{"compound": "ordered Mg₀.₅Zn₀.₅S₀.₅Se₀.₅", "space_group": "Pmm2, #25", "system": "+2.4% biaxial strain in (010), no Poisson relaxation", "method": "GGA-PBE", "CBM effective mass [m_e]": 0.17}
{"compound": "HgZn₂S₃", "space_group": "P3m1, #156", "method": "GGA-PBEsol", "CBM effective mass [m_e]": 0.10}